Simulation summary

Crystal & Symmetry & Functional & Remark & Net magnetic moment [μB/formula unit] \\
\hline
GdRuGe$_{2}$ & P2$_{1}$/m & PBEsol+SOC & another spin order may be lower & 6.95 \\